F6RhZn [#147] | optPBE-vdW | net magnetization 0.12 μB/atom
Na3Pu3S8Sn [#166] | r²SCAN | net magnetization 1.00 μB/atom